Computed values

* Sr2Ti2Sb2OF2 [I4/mmm]: r²SCAN energy above the convex hull 0.0 meV per atom, atomization energy per atom 5.00 eV per atom, N(EF) 0.02 per eV per atom, unenhanced Sommerfeld coefficient γ 0.54 mJ/(mol K²), D_calc 5.31 g cm⁻³, heat of formation with spin-orbit effects included -2.479 eV per atom